{"compound": "Al4C3O3Sc2", "space_group": "P-6m2", "method": "r2SCAN+rVV10", "total spin moment [μB/formula unit]": 0.00}
{"compound": "Zn2(CO3)(OH)2", "space_group": "P21/c", "method": "r2SCAN meta-GGA", "magnetic moment [μB per formula unit]": 0.00}
{"compound": "Cu2GaNiS4", "space_group": "I-42m", "method": "r2SCAN meta-GGA", "magnetic moment [μB per formula unit]": 0.00}
{"compound": "Fe2O6Sb", "space_group": "P-42_1m", "method": "r2SCAN meta-GGA", "total spin moment per formula unit [μB]": 0.00}
{"compound": "Cd2Nb2O7 (cadmium niobate)", "space_group": "Fd-3m", "method": "r2SCAN meta-GGA", "net magnetic moment [μB per formula unit]": 0.00}
{"compound": "Fe4ScTa", "space_group": "F-43m", "method": "r2SCAN meta-GGA", "magnetic moment [μB/formula unit]": 7.3}
{"compound": "C2Cl2N2S2Ti", "space_group": "P-1", "method": "r2SCAN+rVV10", "magnetic moment per formula unit [μB]": 0.00}
{"compound": "Ti2VMo2", "space_group": "R-3m", "method": "r2SCAN meta-GGA", "remark": "the magnetic order is undecided", "magnetic moment per formula unit [μB]": 0.62}
{"compound": "Ruddlesden-Popper Ba2ZrO4", "space_group": "I4/mmm", "method": "r2SCAN meta-GGA", "magnetic moment per formula unit [μB]": 0.00}
{"compound": "CuGdGe2Mn", "space_group": "I-4m2", "method": "DFT (PBEsol)", "remark": "another spin order may be lower", "total spin moment [μB/formula unit]": 10.16}
{"compound": "LuMnRu2", "space_group": "Fm-3m", "method": "r2SCAN meta-GGA", "total magnetic moment [μB/formula unit]": 0.00}
{"compound": "AgCs3F4", "space_group": "Pm-3m", "method": "r2SCAN meta-GGA", "total magnetic moment [μB per formula unit]": 0.00}